First-principles data

1. HfNbP [Pnma]: r²SCAN interband ε2 (0.5 eV) 57, interband ε2 (0.75 eV) 40, interband ε2 (1 eV) 31, interband ε2 (1.25 eV) 26, interband ε2 (1.5 eV) 24, interband ε2 (2 eV) 24
2. Mg2Ga4Ge [I4/mmm]: r²SCAN interband ε2 (3 eV) 22, interband ε2 (5 eV) 4.5
3. NbVCAs [P-3m1]: r²SCAN interband ε2 (0.5 eV) 36, interband ε2 (0.75 eV) 44, interband ε2 (1 eV) 49, interband ε2 (1.25 eV) 34, interband ε2 (1.5 eV) 28, interband ε2 (2 eV) 20
4. Zr$_{2}$Ti$_{3}$S$_{2}$ [C2/m]: r²SCAN interband ε2 (0.5 eV) 66, interband ε2 (0.75 eV) 55, interband ε2 (1 eV) 42, interband ε2 (1.25 eV) 33, interband ε2 (1.5 eV) 26, interband ε2 (2 eV) 23
5. Y$_{3}$N$_{2}$S [P6$_{3}$/mmc]: r²SCAN interband ε2 (0.5 eV) 0.00, interband ε2 (0.75 eV) 0.33, interband ε2 (1 eV) 6.8, interband ε2 (1.25 eV) 17, interband ε2 (1.5 eV) 12, interband ε2 (2 eV) 3.3
6. BaIn$_{4}$Sn$_{2}$ [P4$_{2}$/mnm]: r²SCAN interband ε2 (3 eV) 9.4, interband ε2 (5 eV) 3.5
7. Ti3CO2 [Fddd]: r²SCAN interband ε2 (0.5 eV) 74, interband ε2 (0.75 eV) 65, interband ε2 (1 eV) 41, interband ε2 (1.25 eV) 32, interband ε2 (1.5 eV) 26, interband ε2 (2 eV) 13
8. PdCu5Ge2 [Pbam]: r²SCAN interband ε2 (0.5 eV) 84, interband ε2 (0.75 eV) 43, interband ε2 (1 eV) 33, interband ε2 (1.25 eV) 26, interband ε2 (1.5 eV) 15, interband ε2 (2 eV) 7.7
9. ScRh6Ga5 [Cmmm]: r²SCAN interband ε2 (3 eV) 14, interband ε2 (5 eV) 8.6
10. CuAu$_{7}$Ga$_{2}$Sb$_{2}$ [I4/mmm]: r²SCAN interband ε2 (3 eV) 7.1, interband ε2 (5 eV) 4.4
11. Sc$_{4}$Pd$_{3}$Sn [R-3m]: r²SCAN interband ε2 (0.5 eV) 46, interband ε2 (0.75 eV) 44, interband ε2 (1 eV) 27, interband ε2 (1.25 eV) 18, interband ε2 (1.5 eV) 14, interband ε2 (2 eV) 9.3
12. Zr5Si3Bi [P63/mcm]: r²SCAN interband ε2 (3 eV) 18, interband ε2 (5 eV) 12